CaHf(SO4)3 (space group R3c) | r2SCAN (remark: signs depend on the cell's orientation) | piezoelectric stress coefficient (e15): 0.01 C/m² | piezoelectric stress coefficient (e22): 0.06 C/m² | piezoelectric stress coefficient (e31): 0.07 C/m² | piezoelectric stress coefficient (e33): 0.13 C/m²